Calculated properties

Crystal  Space group  Case  Functional  Remark  Result
Y₃Ga₅TiO₁₄ (yttrium gallium titanium oxide)  P321  n-type carriers  r2SCAN + spin-orbit coupling  -  highest power factor over relaxation time (300 K) 11 ×10¹⁰ W/(m K² s); highest power factor over relaxation time (600 K) 14 ×10¹⁰ W/(m K² s); highest power factor over relaxation time (900 K) 14 ×10¹⁰ W/(m K² s)
chalcopyrite MgSnSb₂  -  n-type carriers  HSE06 + spin-orbit coupling  -  highest power factor over relaxation time (300 K) 13 ×10¹⁰ W/(m K² s); highest power factor over relaxation time (600 K) 39 ×10¹⁰ W/(m K² s); highest power factor over relaxation time (900 K) 63 ×10¹⁰ W/(m K² s)
BaIn2Se2S2  Cccm  electrons  r2SCAN + spin-orbit coupling  -  highest power factor over relaxation time (300 K) 9.9 ×10¹⁰ W/(m K² s); highest power factor over relaxation time (600 K) 24 ×10¹⁰ W/(m K² s)
SmIrSi₃ (samarium iridium silicide)  I4mm  p-type carriers  HSE06  -  highest power factor over relaxation time (300 K) 0.59 ×10¹⁰ W/(m K² s); highest power factor over relaxation time (600 K) 1.6 ×10¹⁰ W/(m K² s); highest power factor over relaxation time (900 K) 2.2 ×10¹⁰ W/(m K² s)
Ba₂Ag₂ZnO₂Se₂  Cmce  p-type carriers  HSE06 + spin-orbit coupling  -  highest power factor over relaxation time (with a coefficient of at least 100 microvolt per K, 600 K) 14 ×10¹⁰ W/(m K² s)
tetragonal ruthenium sesquisilicide  -  p-type carriers  r2SCAN + spin-orbit coupling  The undoped crystal's own electrons and holes change the coefficient by 10 μV/K or more up to 10¹⁸ per cm³ at 600 K and up to 10¹⁹ at 900 K, and the second set's often at heavier doping and lower temperature too. Those values hang on the gap, and on giving electrons and holes the same relaxation time. HSE06 gives these bands a gap of 0.87 eV  highest power factor over relaxation time (300 K) 6.6 ×10¹⁰ W/(m K² s); highest power factor over relaxation time (600 K) 17 ×10¹⁰ W/(m K² s); highest power factor over relaxation time (900 K) 27 ×10¹⁰ W/(m K² s)
Ta₂PdS₆ (tantalum palladium sulfide)  C2/m  p-type carriers  r2SCAN + spin-orbit coupling  The undoped crystal's own electrons and holes change the coefficient by 10 μV/K or more up to 10²⁰ per cm³ at 300 K, up to 10²⁰ at 600 K and up to 10²⁰ at 900 K, and the second set's often at heavier doping and lower temperature too. Those values, of which some even have their sign reversed, hang on the overlap, and on giving electrons and holes the same relaxation time. r2SCAN can close a real gap. HSE06 gives these bands a gap of 0.32 eV  highest power factor over relaxation time (300 K) 6.5 ×10¹⁰ W/(m K² s); highest power factor over relaxation time (600 K) 10 ×10¹⁰ W/(m K² s); highest power factor over relaxation time (900 K) 9.7 ×10¹⁰ W/(m K² s)
Ca3HfZr2N6  C2/m  holes  HSE06 + spin-orbit coupling  -  highest power factor over relaxation time (with a coefficient of at least 100 microvolt per K, 600 K) 16 ×10¹⁰ W/(m K² s)
Lu2ZrO5  Cmcm  electrons  r2SCAN + spin-orbit coupling  -  highest power factor over relaxation time (with a coefficient of at least 100 microvolt per K, 300 K) 2.9 ×10¹⁰ W/(m K² s); highest power factor over relaxation time (with a coefficient of at least 100 microvolt per K, 600 K) 8.6 ×10¹⁰ W/(m K² s)
CsPO₂F₂ (cesium difluorophosphate)  Pnma  n-type carriers  r2SCAN + spin-orbit coupling  -  highest power factor over relaxation time (900 K) 15 ×10¹⁰ W/(m K² s)
MgWO4  P2/c  electrons  r2SCAN + spin-orbit coupling  -  highest power factor over relaxation time (300 K) 11 ×10¹⁰ W/(m K² s); highest power factor over relaxation time (600 K) 24 ×10¹⁰ W/(m K² s); highest power factor over relaxation time (900 K) 30 ×10¹⁰ W/(m K² s)
RbNaLi₆Si₂O₈  C2/m  n-type carriers  HSE06 + spin-orbit coupling  -  highest power factor over relaxation time (300 K) 3.0 ×10¹⁰ W/(m K² s); highest power factor over relaxation time (600 K) 8.3 ×10¹⁰ W/(m K² s); highest power factor over relaxation time (900 K) 15 ×10¹⁰ W/(m K² s)
intermetallic CsGa₇  R3̄m  n-type carriers  HSE06 + spin-orbit coupling  -  highest power factor over relaxation time (300 K) 13 ×10¹⁰ W/(m K² s); highest power factor over relaxation time (600 K) 24 ×10¹⁰ W/(m K² s); highest power factor over relaxation time (900 K) 29 ×10¹⁰ W/(m K² s)
Y₃ScO₆ (yttrium scandium oxide)  R3̄  p-type carriers  r2SCAN + spin-orbit coupling  The holes are so heavy that they may hop rather than move in bands, which the calculation assumes  highest power factor over relaxation time (300 K) 13 ×10¹⁰ W/(m K² s); highest power factor over relaxation time (600 K) 14 ×10¹⁰ W/(m K² s); highest power factor over relaxation time (900 K) 14 ×10¹⁰ W/(m K² s)
PtSe  P42/mmc  holes  HSE06 + spin-orbit coupling  -  highest power factor over relaxation time (300 K) 21 ×10¹⁰ W/(m K² s); highest power factor over relaxation time (600 K) 63 ×10¹⁰ W/(m K² s); highest power factor over relaxation time (900 K) 100 ×10¹⁰ W/(m K² s)
Li₄Sr₃Sb₄ (lithium strontium antimonide)  Immm  n-type carriers  r2SCAN + spin-orbit coupling  The undoped crystal's own electrons and holes change the coefficient by 10 μV/K or more up to 10²⁰ per cm³ at 300 K, up to 10²⁰ at 600 K and up to 10²⁰ at 900 K, and the second set's often at heavier doping and lower temperature too. Those values hang on the overlap, and on giving electrons and holes the same relaxation time. r2SCAN can close a real gap. HSE06 gives these bands no gap  highest power factor over relaxation time (300 K) 1.6 ×10¹⁰ W/(m K² s); highest power factor over relaxation time (600 K) 5.1 ×10¹⁰ W/(m K² s); highest power factor over relaxation time (900 K) 9.0 ×10¹⁰ W/(m K² s)
NdBi₂O₄I  P4/mmm  n-type carriers  r2SCAN + spin-orbit coupling  -  highest power factor over relaxation time (300 K) 2.4 ×10¹⁰ W/(m K² s); highest power factor over relaxation time (600 K) 6.1 ×10¹⁰ W/(m K² s); highest power factor over relaxation time (900 K) 9.8 ×10¹⁰ W/(m K² s)
In₂Te₃ (indium(III) telluride)  Cc  n-type carriers  HSE06 + spin-orbit coupling  -  highest power factor over relaxation time (300 K) 14 ×10¹⁰ W/(m K² s); highest power factor over relaxation time (600 K) 36 ×10¹⁰ W/(m K² s); highest power factor over relaxation time (900 K) 55 ×10¹⁰ W/(m K² s)
double perovskite Ba2ScNbO6  Fm-3m  holes  r2SCAN + spin-orbit coupling  -  highest power factor over relaxation time (300 K) 36 ×10¹⁰ W/(m K² s); highest power factor over relaxation time (600 K) 65 ×10¹⁰ W/(m K² s); highest power factor over relaxation time (900 K) 79 ×10¹⁰ W/(m K² s)
C₁₀H₈CdCl₂N₂  Pban  n-type carriers  HSE06 + spin-orbit coupling  The electrons are so heavy that they may hop rather than move in bands, which the calculation assumes  highest power factor over relaxation time (300 K) 6.5 ×10¹⁰ W/(m K² s); highest power factor over relaxation time (600 K) 9.2 ×10¹⁰ W/(m K² s); highest power factor over relaxation time (900 K) 10 ×10¹⁰ W/(m K² s)
SrLaCuTe₂S  Cmcm  p-type carriers  HSE06 + spin-orbit coupling  -  highest power factor over relaxation time (with a coefficient of at least 100 microvolt per K, 300 K) 4.0 ×10¹⁰ W/(m K² s)
Ca₂GeSiN₄  I4̄  n-type carriers  HSE06 + spin-orbit coupling  -  highest power factor over relaxation time (with a coefficient of at least 100 microvolt per K, 300 K) 2.4 ×10¹⁰ W/(m K² s)
PdGeS  Pca21  holes  HSE06 + spin-orbit coupling  -  highest power factor over relaxation time (with a coefficient of at least 100 microvolt per K, 300 K) 10 ×10¹⁰ W/(m K² s)
Na₂Cd₃(P₂O₇)₂  P1̄  n-type carriers  r2SCAN + spin-orbit coupling  -  highest power factor over relaxation time (300 K) 2.9 ×10¹⁰ W/(m K² s); highest power factor over relaxation time (600 K) 7.9 ×10¹⁰ W/(m K² s); highest power factor over relaxation time (900 K) 14 ×10¹⁰ W/(m K² s)
Hf(SeO₃)₂ (hafnium selenite)  P2₁/c  n-type carriers  HSE06 + spin-orbit coupling  -  highest power factor over relaxation time (300 K) 8.2 ×10¹⁰ W/(m K² s); highest power factor over relaxation time (600 K) 24 ×10¹⁰ W/(m K² s); highest power factor over relaxation time (900 K) 33 ×10¹⁰ W/(m K² s)
BaZnTiSe₄ (barium zinc titanium selenide)  P4/nbm  p-type carriers  HSE06 + spin-orbit coupling  -  highest power factor over relaxation time (300 K) 8.2 ×10¹⁰ W/(m K² s); highest power factor over relaxation time (600 K) 18 ×10¹⁰ W/(m K² s); highest power factor over relaxation time (900 K) 23 ×10¹⁰ W/(m K² s)
Ag₂SeO₃ (silver selenite)  P2₁/c  p-type carriers  HSE06 + spin-orbit coupling  -  highest power factor over relaxation time (300 K) 15 ×10¹⁰ W/(m K² s); highest power factor over relaxation time (600 K) 27 ×10¹⁰ W/(m K² s); highest power factor over relaxation time (900 K) 32 ×10¹⁰ W/(m K² s)
Ag₂HgSiSe₃S  Cm  n-type carriers  r2SCAN + spin-orbit coupling  The undoped crystal's own electrons and holes change the coefficient by 10 μV/K or more up to 10¹⁸ per cm³ at 900 K, and the second set's often at heavier doping and lower temperature too. Those values hang on the gap, and on giving electrons and holes the same relaxation time. r2SCAN usually makes a gap too narrow. HSE06 gives these bands a gap of 1.21 eV  highest power factor over relaxation time (with a coefficient of at least 100 microvolt per K, 300 K) 1.8 ×10¹⁰ W/(m K² s); highest power factor over relaxation time (with a coefficient of at least 100 microvolt per K, 600 K) 5.6 ×10¹⁰ W/(m K² s); highest power factor over relaxation time (with a coefficient of at least 100 microvolt per K, 900 K) 30 ×10¹⁰ W/(m K² s)
CaLaON  P4/mmm  p-type carriers  r2SCAN + spin-orbit coupling  The undoped crystal's own electrons and holes change the coefficient by 10 μV/K or more up to 10¹⁹ per cm³ at 600 K and up to 10²⁰ at 900 K, and the second set's often at heavier doping and lower temperature too. Those values, of which some even have their sign reversed, hang on the gap, and on giving electrons and holes the same relaxation time. r2SCAN usually makes a gap too narrow. HSE06 gives these bands a gap of 0.90 eV  highest power factor over relaxation time (with a coefficient of at least 100 microvolt per K, 300 K) 5.7 ×10¹⁰ W/(m K² s); highest power factor over relaxation time (with a coefficient of at least 100 microvolt per K, 600 K) 25 ×10¹⁰ W/(m K² s)
AuCdSb (gold cadmium antimonide)  F4̄3m  p-type carriers  r2SCAN + spin-orbit coupling  The undoped crystal's own electrons and holes change the coefficient by 10 μV/K or more up to 10²¹ per cm³ at 300 K, up to 10²¹ at 600 K and up to 10²¹ at 900 K, and the second set's often at heavier doping and lower temperature too. Those values hang on the overlap, and on giving electrons and holes the same relaxation time. r2SCAN can close a real gap. HSE06 gives these bands no gap  highest power factor over relaxation time (300 K) 0.27 ×10¹⁰ W/(m K² s); highest power factor over relaxation time (600 K) 0.86 ×10¹⁰ W/(m K² s); highest power factor over relaxation time (900 K) 1.3 ×10¹⁰ W/(m K² s)
Pt₅PbSi (platinum lead silicide)  P4/mmm  p-type carriers  HSE06 + spin-orbit coupling  -  highest power factor over relaxation time (300 K) 0.17 ×10¹⁰ W/(m K² s); highest power factor over relaxation time (600 K) 0.46 ×10¹⁰ W/(m K² s); highest power factor over relaxation time (900 K) 1.2 ×10¹⁰ W/(m K² s)
minrecordite CaZn(CO₃)₂  -  n-type carriers  r2SCAN + spin-orbit coupling  -  highest power factor over relaxation time (300 K) 4.8 ×10¹⁰ W/(m K² s); highest power factor over relaxation time (600 K) 13 ×10¹⁰ W/(m K² s); highest power factor over relaxation time (900 K) 22 ×10¹⁰ W/(m K² s)